First-principles data

Calculations on Mn4FeNi5 [P4/mmm, #123] with PBE yield a unit cell volume (Z = 1) of 122.7 Å³. Calculations on TaMoPt2 [Pmm2, #25] with r2SCAN yield a unit cell volume of 62.52 Å³ and a number of atoms in the cell of 4. Calculations on WMo2Cr [P4/mmm] with PET-OMAD-S (machine-learned potential) yield a unit cell volume of 57.83 Å³, a number of atoms in the cell of 4 and a volume per atom of 14.46 Å³. Calculations on Be4As2S [P-4m2, #115] with r2SCAN+rVV10 yield a unit cell volume of 204.4 Å³ and a number of formula units Z of 2. With PBEsol, we obtain for beta-PtI2 [P21/c] a unit cell volume of 378.0 Å³, a number of atoms in the cell of 12 and a volume per atom of 31.50 Å³. With PBEsol, we obtain for Ca2Ni6SiC [R-3m, #166] a unit cell volume (hexagonal axes, Z = 3) of 403.2 Å³. Calculations on AuSb2 [Fm-3m, #225] with optB86b-vdW yield a unit cell volume of 319.5 Å³ and a number of formula units Z of 4. Calculations on ScPuO4 [P2/c, #13] with r2SCAN yield a unit cell volume (12 atoms) of 138.2 Å³. Calculations on BaFeBO4 [P312, #149] with r2SCAN+U yield a unit cell volume (14 atoms) of 187.3 Å³ and a volume per atom of 13.38 Å³. Calculations on Hg2AuTe2F [P-1, #2] with r2SCAN+D4 yield a unit cell volume of 310.2 Å³ and a number of atoms in the cell of 12. Calculations on HfPd3Si4 [Pm, #6] with PBEsol yield a unit cell volume of 127.0 Å³ and a number of formula units Z of 1. With r2SCAN+rVV10, we obtain for Ag2PdO2 [Immm, #71] a unit cell volume of 133.8 Å³, a number of atoms in the cell of 10 and a volume per atom of 13.38 Å³. Calculations on MgHgZn2S4 [R3m, #160] with PBEsol yield a unit cell volume (hexagonal axes) of 515.2 Å³ and a number of formula units Z of 3. Calculations on NiCuAl [Cmcm, #63] with PET-OMat-S (machine-learned potential) (remark: doubtful: it relaxed to a cell whose proportions differ from the given one's by over 8%) yield a unit cell volume of 143.7 Å³, a number of atoms in the cell of 12 and a volume per atom of 11.98 Å³. With r2SCAN, we obtain for YBiO4 [P2/c, #13] a unit cell volume (Z = 2) of 157.8 Å³. Calculations on Sn2GePb5 [P3m1] with PBEsol yield a unit cell volume of 593.7 Å³, a number of formula units Z of 2 and a volume per atom of 37.11 Å³.